When silicon on the boron site (Si_{B}) in YAB (YAl3(BO3)4) (site 9e at 0.56 0 0.5) is calculated with r2SCAN with HSE06 band edges (remark: further charges may be stable), the trap level Et − Ev (+/-) is 5.35 eV and the trap depth Ec − Et (+/-) is 2.02 eV.

We ran r2SCAN with HSE06 band edges on a barium antisite on the magnesium site (Ba_{Mg}) in 1:2 ordered perovskite Ba3MgNb2O9 and found that its trap level Et − Ev (2+/0) is 1.44 eV and its trap depth Ec − Et (2+/0) is 2.83 eV.

We ran r2SCAN with HSE06 band edges on a vacant fluorine site (Va_{F}) in Cs2BeF4 (P2_1/c, No. 14) (site 4e at 0.03 0.66 0.42) and found that its trap level Et − Ev (+/0) is 7.06 eV, its donor ionization energy (+/0) is 1.47 eV, its acceptor ionization energy (0/-) is 8.35 eV and its trap depth Ec − Et (0/-) is 0.17 eV.

When a vacant molybdenum site (Va_{Mo}) in majindeite (Mg2Mo3O8) is calculated with r2SCAN with HSE06 band edges, the trap level Et − Ev (-/2-) is 2.15 eV and the trap depth Ec − Et (-/2-) is 0.84 eV.

When antimony on the aluminum site (Sb_{Al}) in sapphire (Al2O3) is calculated with r2SCAN with HSE06 band edges (remark: further charges may be stable), the trap level Et − Ev (2+/0) is 4.24 eV, the trap depth Ec − Et (2+/0) is 3.86 eV, the acceptor ionization energy (0/-) is 6.98 eV, the trap depth Ec − Et (0/-) is 1.12 eV, the trap level Et − Ev (-/2-) is 7.20 eV and the trap depth Ec − Et (-/2-) is 0.89 eV.

We ran DD-RSH-CAM on Zn vacancy in Zn2Sn2As3P (C2) (remark: further charges may be stable) and found that its trap level Et − Ev (2+/2-) is 0.37 eV and its trap depth Ec − Et (2+/2-) is 0.69 eV.

We ran HSE06 on a selenium antisite on the tin site (Se_{Sn}) in Al4SnSe7 (Pc, No. 7) (remark: further charges may be stable) and found that its trap level Et − Ev (2-/4-) is 2.59 eV and its trap depth Ec − Et (2-/4-) is 0.62 eV.

We ran r2SCAN+rVV10 with HSE06 band edges on fluorine on the tellurium site (F_{Te}) in AgCuAl2Te4 (I-42m, No. 121) and found that its trap level Et − Ev (+/-) is 0.67 eV and its trap depth Ec − Et (+/-) is 0.82 eV.

When Si vacancy in orthorhombic MgSiN2 (Pna21) is calculated with r2SCAN with HSE06 band edges, the trap level Et − Ev (3-/4-) is 4.56 eV and the trap depth Ec − Et (3-/4-) is 0.97 eV.

When K vacancy in KBi2CuS4 (Cmc21) is calculated with r2SCAN with HSE06 band edges (remark: further charges may be stable), the acceptor ionization energy (0/-) is 0.19 eV and the trap depth Ec − Et (0/-) is 1.31 eV.

When interstitial O in HfZr3O8 (I-42m) is calculated with r2SCAN with HSE06 band edges (remark: further charges may be stable), the trap level Et − Ev (0/2-) is 2.23 eV and the trap depth Ec − Et (0/2-) is 3.60 eV.

When a gallium self-interstitial (Ga_{i}) in Sr3Ga2O6 (I4/mmm, No. 139) is calculated with HSE06, the trap level Et − Ev (3+/2+) is 2.64 eV, the trap depth Ec − Et (3+/2+) is 0.21 eV, the trap level Et − Ev (2+/+) is 2.64 eV and the trap depth Ec − Et (2+/+) is 0.20 eV.

We ran HSE06 on Ni on W's site in Ca3WO6 (R-3) (site 3a at 0 0 0) and found that its trap level Et − Ev (+/-) is 1.40 eV, its trap depth Ec − Et (+/-) is 3.48 eV, its trap level Et − Ev (-/2-) is 1.63 eV, its trap depth Ec − Et (-/2-) is 3.24 eV, its trap level Et − Ev (2-/3-) is 3.82 eV and its trap depth Ec − Et (2-/3-) is 1.05 eV.

We ran HSE06 on fluorine on the oxygen site (F_{O}) in Sr2GeO4 (Fddd, No. 70) and found that its trap level Et − Ev (+/-) is 3.86 eV and its trap depth Ec − Et (+/-) is 1.37 eV.

When F on Te's site in CsAgHfTe3 (P21/m) (site 2e at 0.75 0.25 0.43) is calculated with HSE06, the trap level Et − Ev (+/0) is 0.73 eV and the donor ionization energy (+/0) is 0.05 eV.

We ran HSE06 on P on Si's site in AgGaSiSe4 (I-4) and found that its trap level Et − Ev (+/0) is 1.74 eV, its donor ionization energy (+/0) is 0.90 eV, its acceptor ionization energy (0/-) is 1.86 eV and its trap depth Ec − Et (0/-) is 0.78 eV.